Compound  Space group  System  Theory  Remark  Conduction-band effective mass [m₀]
SrAgTeI  No. 129  -  DFT (r2SCAN)  -  0.26
PbBrCl  No. 166  -  r2SCAN+rVV10  -  0.67
RbKNa2Te2  No. 99  -  r2SCAN+rVV10  -  0.25
La2SnI2  R-3m  -  rVV10  doubtful: the gap is so narrow that the bands may be inverted  0.31
AgHgGaBr4  I-4  -  r2SCAN+rVV10  -  1.70
C6H4Br2S  No. 14  at 0.5 GPa  r2SCAN+D3(BJ)  doubtful  3.49
Ni2Mn3O8  No. 12  -  r2SCAN+U  -  1.80
Rb2ZnAsH  P21/m  -  r2SCAN+rVV10  -  0.44
Mg2TaN3  No. 12  -  DFT (r2SCAN)  -  0.41
Ba2Ag5BiSe6  No. 12  -  rev-vdW-DF2  -  0.45
Na3Mg2H7  I4/mmm  -  DFT (r2SCAN)  -  0.60
CsScGeBr6  No. 149  -  AM05  doubtful  7.38
YMnInTe3  No. 63  -  r2SCAN+rVV10  -  1.30
Li2TaNb5O16  No. 1  -  DFT (r2SCAN)  -  1.53
Cs4Mn2PdF12  I41/amd  -  r2SCAN+U  -  2.00
Ca2VO4  No. 122  -  r2SCAN+U  -  4.30
C4H4O6Pb  P212121  -  r2SCAN+rVV10  -  2.00
MnInAlF6  P312  -  r2SCAN+U  -  0.95
CaY2Se2S2  No. 10  -  r2SCAN+rVV10  -  0.45
Rb2Cr2O7  No. 2  -  DFT (r2SCAN)  -  15.00
NiCO3  No. 33  -  r2SCAN+U  -  23.00
NaGeCl3  No. 14  -  r2SCAN+rVV10  -  0.77
C20H13Br2N  No. 2  -  HSE06+D3  doubtful  4.40
CoGeF4  No. 15  at 3 GPa  DFT (PBEsol)  doubtful  6.83